When Ba2CdRuO6 (space group Fm-3m) is calculated with PBEsol+DMFT at 600 K, paramagnetic, the mass enhancement by DMFT is 2.12, the electronic heat capacity coefficient γ by DMFT, per formula unit is 62.5 mJ/(mol K²), the instantaneous local moment by DMFT is 2.083 μB, the lasting local moment by DMFT is 1.41 μB and the paramagnet's gap by DMFT is 0.0 eV.
When Ba2Nb5O9 (space group P4/mmm) is calculated with r²SCAN+DMFT at 600 K, paramagnetic, the mass enhancement by DMFT is 1.15, the electronic heat capacity coefficient γ by DMFT, per formula unit is 7.4 mJ/(mol K²), the largest instantaneous local moment along one axis by DMFT is 1.53 μB, the paramagnet's largest lasting local moment along one axis by DMFT is 0.13 μB and the paramagnet's gap by DMFT is 0.0 eV.